| Formula | Symmetry | Functional | Result |
|---|---|---|---|
| WMn2Ni9 | P4/mmm | r2SCAN meta-GGA | energy above the ground-state hull 18 meV/atom; cohesive energy E_c 4.83 eV atom⁻¹; DOS at E_F 0.55 per eV per atom; Sommerfeld constant without mass enhancement 15.5 mJ/(mol K²); D_calc 10 g/cm3; E_form (SOC) -0.138 eV atom⁻¹ |
| tetragonal BaRhIrGa2 | P4/nmm | r2SCAN meta-GGA | energy above the ground-state hull 97 meV/atom; cohesive energy E_c 4.66 eV atom⁻¹; DOS at E_F 0.42 per eV per atom; Sommerfeld constant without mass enhancement 5.00 mJ/(mol K²); D_calc 9.45 g/cm3; E_form (SOC) -0.588 eV atom⁻¹ |
| Mg2PdGa | P21/m | r2SCAN meta-GGA | energy above the ground-state hull 35 meV/atom; cohesive energy E_c 3.06 eV atom⁻¹; DOS at E_F 0.30 per eV per atom; Sommerfeld constant without mass enhancement 2.84 mJ/(mol K²); D_calc 5.28 g/cm3 |
| Zr3CrAl3Ge2 | P-62m | r2SCAN meta-GGA | energy above the ground-state hull 102 meV/atom; cohesive energy E_c 4.89 eV atom⁻¹; DOS at E_F 0.60 per eV per atom; Sommerfeld constant without mass enhancement 12.78 mJ/(mol K²); D_calc 5.83 g/cm3 |
| Mn3SiN | Cmcm | r2SCAN meta-GGA | energy above the ground-state hull 91 meV/atom; cohesive energy E_c 4.27 eV atom⁻¹; DOS at E_F 0.47 per eV per atom; Sommerfeld constant without mass enhancement 5.55 mJ/(mol K²); D_calc 6.05 g/cm3 |
| tetragonal Ti3WRu2 | P4/mmm | r2SCAN meta-GGA | energy above the ground-state hull 55 meV/atom; cohesive energy E_c 6.30 eV atom⁻¹; DOS at E_F 0.52 per eV per atom; Sommerfeld constant without mass enhancement 7.38 mJ/(mol K²); D_calc 9.83 g/cm3; E_form (SOC) -0.529 eV atom⁻¹ |
| tetragonal BaYMn2O5 | P4/mmm | r2SCAN meta-GGA | energy above the ground-state hull 0.0 meV/atom; cohesive energy E_c 5.80 eV atom⁻¹; DOS at E_F 0.08 per eV per atom; Sommerfeld constant without mass enhancement 1.80 mJ/(mol K²); D_calc 5.98 g/cm3 |
| rhombohedral Ca2Pd7 | R-3m | r2SCAN meta-GGA | energy above the ground-state hull 0.0 meV/atom; cohesive energy E_c 4.16 eV atom⁻¹; DOS at E_F 0.77 per eV per atom; Sommerfeld constant without mass enhancement 16.29 mJ/(mol K²); D_calc 8.38 g/cm3 |